First-principles data

CoBaO2 (space group P3121, trigonal), at 300 kelvin; r2SCAN+U; third-order force as a percentage of the second-order force for classical thermal displacements 21; Γ_4ph as a percentage of Γ_total for heat-carrying phonons 11; 100 × κC/(κP + κC) 11
SrMn(PO4)2 (space group P-3), at 300 K; r2SCAN+U; third-order force as a percentage of the second-order force for classical thermal displacements 14; Γ_4ph as a percentage of Γ_total for heat-carrying phonons 17; 100 × κC/(κP + κC) 15
Al2Ru (space group I4/mmm, tetragonal), at 300 kelvin; r2SCAN meta-GGA; third-order force as a percentage of the second-order force for classical thermal displacements 11; Γ_4ph as a percentage of Γ_total for heat-carrying phonons 4; 100 × κC/(κP + κC) 0.00
body-centered cubic W, at 600 kelvin; r2SCAN meta-GGA; third-order force as a percentage of the second-order force for classical thermal displacements 11; Γ_4ph as a percentage of Γ_total for heat-carrying phonons 23; 100 × κC/(κP + κC) 0.00
BaMg2P2O8 (space group R-3, rhombohedral), at 300 kelvin; r2SCAN meta-GGA; third-order force as a percentage of the second-order force for classical thermal displacements 14; Γ_4ph as a percentage of Γ_total for heat-carrying phonons 9; 100 × κC/(κP + κC) 7
Sr3W2O9 (space group C2/c), at 300 K; r2SCAN meta-GGA; third-order force as a percentage of the second-order force for classical thermal displacements 14; Γ_4ph as a percentage of Γ_total for heat-carrying phonons 15; 100 × κC/(κP + κC) 38
ordered Sn0.125Ge0.875 (space group P-43m, cubic), at 600 kelvin; r2SCAN meta-GGA; third-order force as a percentage of the second-order force for classical thermal displacements 22; Γ_4ph as a percentage of Γ_total for heat-carrying phonons 16; 100 × κC/(κP + κC) 1
AgLa3GeTe7 (space group P63, hexagonal), at 600 kelvin; r2SCAN+rVV10; third-order force as a percentage of the second-order force for classical thermal displacements 27; Γ_4ph as a percentage of Γ_total for heat-carrying phonons 10; 100 × κC/(κP + κC) 30
MoAl4 (space group Cm), at 300 K; r2SCAN meta-GGA; third-order force as a percentage of the second-order force for classical thermal displacements 14; Γ_4ph as a percentage of Γ_total for heat-carrying phonons 5; 100 × κC/(κP + κC) 9
9R-BaSiO3, at 300 kelvin; r2SCAN meta-GGA; third-order force as a percentage of the second-order force for classical thermal displacements 12; Γ_4ph as a percentage of Γ_total for heat-carrying phonons 6; 100 × κC/(κP + κC) 15
GaCr2C (space group P63/mmc, hexagonal), at 600 kelvin; r2SCAN meta-GGA; third-order force as a percentage of the second-order force for classical thermal displacements 20; Γ_4ph as a percentage of Γ_total for heat-carrying phonons 12; 100 × κC/(κP + κC) 2
BaBiO4B (space group Pnma, orthorhombic), at 300 kelvin; r2SCAN meta-GGA; third-order force as a percentage of the second-order force for classical thermal displacements 15; Γ_4ph as a percentage of Γ_total for heat-carrying phonons 9; 100 × κC/(κP + κC) 10